Computed values

| compound | space group | method | ΔHf [eV atom⁻¹] |
|---|---|---|---|
| silver palladium rhodium oxide AgPdRhO4 | Imma | r2SCAN meta-GGA | -0.62 |
| C12H16N2NiO8 | P-1 | r2SCAN+rVV10 | -0.55 |